DFT results

TiAgCu2 in Pmm2
functional: DFT (PBEsol)
unit cell volume: 111.5 Å³
number of atoms in the cell: 8

LiHg$_2$GaSe$_4$ in Pna2$_1$, No. 33
functional: r2SCAN meta-GGA
unit cell volume: 838.4 Å³
number of atoms in the cell: 32